Calculated properties

According to r²SCAN, KZnAs (#194) has a calculated minimum direct energy gap of 0.82 eV.
According to HSE06, KN3 (#166) has a calculated minimum direct energy gap of 6.07 eV.
At the r²SCAN+rVV10 level, Cs3KAu4 (#229) shows a calculated minimum direct energy gap of 0.40 eV.
Experiment gives CdGeP2 (chalcopyrite, I-42d) a band gap of 1.8 eV (298 K). At the r²SCAN level, CdGeP2 (#33) shows a calculated minimum direct energy gap of 1.39 eV.
According to HSE06, K2CN2 (#12) has a calculated minimum direct energy gap of 4.74 eV.
At the HSE06 level, Rb2HgS2 (#72) shows a calculated minimum direct energy gap of 2.51 eV.
According to r²SCAN+rVV10, CsAgCdSe2 (#67) has a calculated minimum direct energy gap of 2.28 eV.
At the r²SCAN+U level, NiFe2F6 (P42/mnm) shows a calculated minimum direct energy gap of 2.85 eV.
According to r²SCANh, Li3Cu2O4 (#12) has a calculated minimum direct energy gap of 1.48 eV and a D_calc of 4.10 g/cc.
According to PBE, PbCl4 (#14) has a calculated minimum direct energy gap of 0.91 eV.
At the HSE06 level, La2CTe (#166) shows a calculated minimum direct energy gap of 0.36 eV.
At the HSE06 level, Na2SrSbH (#140) shows a calculated minimum direct energy gap of 1.10 eV and a calculated band gap with SOC of 0.62 eV.